Crystal  Space group  Functional  Remark  Result
monoclinic HfTi<sub>2</sub>Nb  P2<sub>1</sub>/m  DFT (r2SCAN)  -  cell volume (Z = 2) 150.0 Å³
Mn2O3  Pbca  r²SCAN+U  -  cell volume (Z = 16) 848.8 Å³
KBaMo6S6  P-6  PET-OMAD-S (machine-learned potential)  -  cell volume 283.8 Å³; number of atoms in the cell 14; volume per atom 20.27 Å³
monoclinic GePS  C2/m  rev-vdW-DF2  -  cell volume 265.0 Å³; number of atoms in the cell 12
Os3Ge4As3  Im-3m  DFT (r2SCAN)  -  cell volume (40 atoms) 661.2 Å³
rhombohedral Ga<sub>2</sub>S<sub>2</sub>Te  R3m  r²SCAN+rVV10  -  cell volume (hexagonal axes, Z = 3) 321.3 Å³
trigonal MnCoGa  P3m1  DFT (r2SCAN)  -  cell volume 73.98 Å³; number of formula units Z 2
triclinic C<sub>6</sub>H<sub>4</sub>O<sub>4</sub>N<sub>4</sub>  P-1  HSE06+D3  -  cell volume (18 atoms) 174.8 Å³
orthorhombic MoWN<sub>2</sub>  Pmm2  DFT (r2SCAN)  -  cell volume 40.57 Å³; number of formula units Z 1
orthorhombic LaGaOS<sub>2</sub>  Pbcm  DFT (r2SCAN)  -  cell volume 371.4 Å³; number of formula units Z 4
monoclinic lanthanum indate (LaInO<sub>3</sub>)  P2<sub>1</sub>/m  DFT (PBEsol)  -  cell volume (Z = 2) 160.8 Å³
AlBNP  P-6m2  PBE+D3(BJ)  -  cell volume 56.17 Å³; number of atoms in the cell 4
cubic WCo<sub>7</sub>  Fm-3m  DFT (PBEsol)  -  cell volume (32 atoms) 347.9 Å³
Rb2TlAuS2  Cc  r²SCAN+rVV10  -  cell volume (24 atoms) 785.0 Å³; volume per atom 32.71 Å³
triclinic YP<sub>12</sub>I<sub>3</sub>  P-1  r²SCAN+rVV10  -  cell volume 1708 Å³; number of atoms in the cell 64
LaIrAuAl5  Imm2  DFT (r2SCAN)  -  cell volume (16 atoms) 302.6 Å³; volume per atom 18.91 Å³
monoclinic SbSe<sub>2</sub>  C2/m  rev-vdW-DF2  -  cell volume (Z = 8) 647.5 Å³
Ca2PdPtGa4Sn2  Amm2  hybrid DFT (HSE06)  -  cell volume 425.4 Å³; number of atoms in the cell 20
monoclinic C<sub>6</sub>H<sub>9</sub>GaF<sub>3</sub>NO  P2<sub>1</sub>/c  r²SCAN+D3(BJ)  -  cell volume (Z = 4) 802.0 Å³
tetragonal BaFe<sub>2</sub>ZrO<sub>6</sub>  P4/mmm  rSCAN  -  cell volume 113.0 Å³; number of atoms in the cell 10
Na5Li4Ti5O14  P1  r²SCAN+U  -  cell volume (28 atoms) 283.4 Å³
rhombohedral Ta<sub>6</sub>V<sub>7</sub>  R-3m  DFT (r2SCAN)  -  cell volume (hexagonal axes) 607.6 Å³; number of atoms in the cell 39
orthorhombic MnPbSeTe  Pmn2<sub>1</sub>  r²SCAN+rVV10  not the ground state  cell volume 238.5 Å³; number of atoms in the cell 8
tetragonal SrPbRu<sub>2</sub>O<sub>6</sub>  I-42m  MACE-MPA-0 (machine-learned potential)  -  cell volume 254.1 Å³; number of formula units Z 2
Mn5Pd6Ag  Immm  DFT (r2SCAN)  -  cell volume 359.3 Å³; number of formula units Z 2
trigonal Li<sub>2</sub>CaO<sub>2</sub>  P-3m1  hybrid DFT (HSE06)  -  cell volume (Z = 1) 52.10 Å³; volume per atom 10.42 Å³
WZ gallium(III) arsenide  -  PBE+D3(BJ)  -  cell volume 93.21 Å³; number of atoms in the cell 4; volume per atom 23.30 Å³
tetragonal Cs<sub>2</sub>Pb<sub>2</sub>Cl<sub>3</sub>Br<sub>3</sub>  P-4m2  PET-OMAD-S (machine-learned potential)  -  cell volume 380.6 Å³; number of atoms in the cell 10
cubic KNa<sub>2</sub>Bi  Fm-3m  PBEsol+D3(BJ)  -  cell volume (Z = 4) 443.8 Å³; volume per atom 27.74 Å³
rhombohedral Mn<sub>2</sub>Pt<sub>3</sub>O<sub>8</sub>  R-3m  r²SCAN+U  -  cell volume (hexagonal axes, Z = 3) 477.0 Å³
MnFe3Co  Cmmm  PET-OMat-S (machine-learned potential)  -  cell volume 227.3 Å³; number of formula units Z 4
tetragonal Sc<sub>2</sub>ZnGe<sub>2</sub>  P4/mbm  DFT (r2SCAN)  -  cell volume (10 atoms) 181.1 Å³; volume per atom 18.11 Å³